Task: estimate the r²SCAN result for barium monogermanide (BaGe) (Cmcm).
Answer: plasma energy (a) 1.8 eV, plasma energy (b) 0.79 eV and plasma energy (c) 2.5 eV